Calculated properties

Formula & Space group & Functional & Unit cell volume (hexagonal axes) [Å³] & Number of formula units Z \\
\hline
GaV3Nb3Ge & #146 & PBEsol & 359.0 & 3 \\